DFT results

When InAlSeS₂ (space group Cmc2₁, #36) is calculated with r²SCAN+rVV10, the density is 4.05 g/cm³, the energy above competing phases is 29 meV/atom and the cohesive energy is 4.00 eV/atom. When LaHoZn₂ (space group Fm3̄m, #225) is calculated with r2SCAN, the density is 7.43 g/cm³, the energy above competing phases is 30 meV/atom and the states at Fermi level is 1.06 per eV per atom. We ran PBE on K2PdP2 (space group Cmcm) and found that its density is 2.90 g/cm³, its energy above competing phases is -108 meV/atom and its cohesive energy is 3.03 eV/atom. In experiments on K2PdP2 (Cmcm), the density is 3.142 g/cm³ (K2PdAs2 type, X-ray). We ran r2SCAN on CsPbBrF₂ (space group P4mm, #99) and found that its density is 5.11 g/cm³ and its cohesive energy is 3.60 eV/atom.